DFT results

magnesium zinc oxide MgZnO2 (space group C2/m) | PET-OMAD-S (machine-learned potential) | volume of the unit cell (16 atoms): 152.7 Å³
indium(II) sulfide (space group P6_3/mmc) | optB86b-vdW | volume of the unit cell: 213.0 Å³ | number of formula units Z: 4